Calculated properties

* Cs3PdH4F (space group P4/mmm): r2SCAN+rVV10 cell volume 195.5 Å³, number of formula units Z 1
* CsPb2I5 (space group I4/mcm): DFT (PBE) unit cell volume 1424 Å³, number of atoms in the cell 32, volume per atom 44.50 Å³
* bct tin (space group I4/mmm, tetragonal): GFN1-xTB (tight binding) unit cell volume 39.54 Å³, number of atoms in the cell 2
* 3R-copper scandium oxide: rigid-ion Morse (force field) cell volume V (hexagonal axes, Z = 3) 152.7 Å³
* Pb2SO (space group Pmc21): r2SCAN+rVV10 unit cell volume 191.9 Å³, number of atoms in the cell 8
* CsVCl3 (space group P63/mmc): r2SCAN+U+rVV10 unit-cell volume (Z = 2) 268.0 Å³
* tetragonal TlAuO (space group I-4m2, tetragonal): r2SCAN+rVV10 cell volume V (24 atoms) 495.6 Å³, volume per atom 20.65 Å³
* NaFeH3 (space group Pm-3m): DFT (PBEsol) volume of the unit cell 39.00 Å³, number of formula units Z 1
* cubic Ba4Au3Ge20 (space group Pm-3n, cubic): optB86b-vdW volume of the unit cell (54 atoms) 1286 Å³
* hexagonal W15Te6Se14S10 (space group P-6, hexagonal): HSE06+D3 unit cell volume (Z = 1) 883.3 Å³
* C6H6FNO (space group P21): r2SCAN+D3(BJ) unit cell volume 307.1 Å³, number of formula units Z 2, volume per atom 10.24 Å³
* orthorhombic In2B3P5 (space group Imm2, orthorhombic): DFT (PBEsol) cell volume V 314.3 Å³, number of atoms in the cell 20
* half-Heusler LiInGe (space group F-43m, cubic): DFT (PBEsol) volume of the unit cell (12 atoms) 248.8 Å³
* B3 zinc oxide: RPBE unit cell volume 102.7 Å³, number of atoms in the cell 8
* trigonal W5VN6 (space group P3m1, trigonal): MACE-MPA-0 (machine-learned potential) unit cell volume 138.6 Å³, number of formula units Z 1
* trigonal SnSeS (space group P3m1, trigonal): MACE-MPA-0+D3(BJ) (machine-learned potential) cell volume (Z = 2) 144.0 Å³, volume per atom 24.00 Å³
* orthorhombic Na2PdSe2 (space group Cmc2_1, orthorhombic): HSE06+D3 unit cell volume (Z = 4) 415.4 Å³, volume per atom 20.77 Å³
* hexagonal Ta2Ga (space group P6_3/mmc, hexagonal): hybrid DFT (HSE06) unit cell volume 100.7 Å³, number of formula units Z 2
* tetragonal silver tetraiodomercurate: r2SCAN+rVV10 unit cell volume 508.8 Å³, number of formula units Z 2
* tetragonal Y5Cd2Bi (space group I4/mcm, tetragonal): DFT (r2SCAN) conventional cell volume 916.5 Å³, number of atoms in the cell 32
* rhombohedral SrNiCuSi (space group R3m, rhombohedral): PET-OMat-S (machine-learned potential) volume of the conventional unit cell (hexagonal axes, 12 atoms) 229.8 Å³
* orthorhombic Ni3Sb (space group Cmcm, orthorhombic): DFT (r2SCAN) volume of the conventional unit cell 412.8 Å³, number of formula units Z 8
* monoclinic Cs3KNa2I6 (space group C2/m, monoclinic): r2SCAN+rVV10 volume of the unit cell (Z = 2) 1086 Å³, volume per atom 45.24 Å³
* cubic Cs6OTe2 (space group Fm-3m, cubic): r2SCAN+rVV10 unit-cell volume 1481 Å³, number of atoms in the cell 36